DFT results

Boltzmann equation in r2SCAN+rVV10 gives Be3PoTe2 [P3m1] (temperature: 300) a r²SCAN+rVV10 κl,avg at T = 300 K of 42.0 W m⁻¹ K⁻¹, a lowest directional κL at 300 K (r2SCAN, phonon BTE) of 26.96 W m⁻¹ K⁻¹, a lattice thermal conductivity anisotropy ratio κ_max/κ_min at 300 K (BTE, r2SCAN) of 1.84, a mean phonon Γ/ω at 300 K (r2SCAN BTE) of 0.31 % and a relative coherence contribution to the lattice thermal conductivity at 300 K (BTE, r2SCAN) of 0.26 %.